Simulation summary

Crystal & Symmetry & System & Functional & Remark & Result \\
\hline
cubic RbBaCoH$_{6}$ & F-43m, no. 216 & - & r²SCAN & - & energy separation between the two highest valence bands 0.00 eV \\
monoclinic FeCr$_{2}$Te$_{4}$ & C2/m, no. 12 & Sb$_\text{Te}$ (5-fold site), on 1 of 16 sublattice sites & r²SCAN & doubtful & energy of substitution 0.64 eV \\
triclinic CuNb$_{2}$O$_{6}$ & P-1, no. 2 & absolute temperature 600 K & r²SCAN & - & phonon thermal conductivity along the a axis 4.8 W/(m K); κ$_{L}$,b 4.6 W/(m K); κ$_{L}$,c 3.3 W/(m K) \\
monoclinic ordered Y$_{3}$SiTe$_{1.5}$S$_{0.5}$ & C2/m, no. 12 & - & r2SCAN+rVV10 & - & unscreened plasma frequency 3.48 eV; Fermi-surface rms average of v$_{F}$ 6.20 ×10⁵ m/s; electrical resistivity times electron MFP 26.2 ×10⁻¹⁶ Ω m²; ω$_{p}$,min 2.65 eV; maximum Drude plasma frequency 3.91 eV; ρ$_{0λ}$ along the best axis 20.4 ×10⁻¹⁶ Ω m² \\
baddeleyite-type NbON & P21/c & F on O's site & DD-RSH-CAM & - & E(1+/0) - E$_{VBM}$ 2.80 eV; E$_{CBM}$ - E(1+/0) 0.02 eV \\
triclinic SrVMoO$_{6}$ & P1, no. 1 & - & r2SCAN+U & - & electron density-of-states effective mass 8.6 m0; effective density of states for electrons at room temperature 6.3e+20 cm^-3; ΔE to next CB (same spin) 0.21 eV; energy offset to the CBM of the other spin channel 0.24 eV; effective mass of a hole (m*$_{h}$) 16 m0; density of states effective mass of holes 10 m0 \\
triclinic Sr$_{2}$UVS$_{6}$ & P-1, no. 2 & - & r²SCAN & - & S 3p-band center vs. VBM (occupied states) -2.64 eV \\
Tm2Ni12P7 & P-6 & - & r²SCAN & - & interband ε$_{2}$ at 3 eV 11; interband ε$_{2}$ at 5 eV 7.1 \\